Calculated properties

Q: What does DFT-HSE06 give for BeCu$_2$GeS$_4$ (I-42m) (cell parameters taken from BeCu$_2$SiS$_4$)?
A: The computed bandgap energy is 1.78 eV.